Calculated properties

C12H21NO2 (space group Cc, No. 9) by r²SCAN+rVV10 shifted to the HSE06 gap -> refractive index at 589 nm (at 28° from a) 1.59, refractive index at 589 nm (at 40° from c) 1.62, refractive index at 589 nm (along b) 1.66
Na4SnO3 (space group Cc, No. 9) by r²SCAN shifted to the HSE06 gap -> refractive index at 589 nm (at 35° from a) 2.00, refractive index at 589 nm (along b) 2.02, refractive index at 589 nm (at 55° from c) 2.10